Simulation summary

CsRbAu2SSe (Amm2) by DFT-HSE06 → cell volume V 463.8 Å³, number of formula units Z 2, volume per atom 38.65 Å³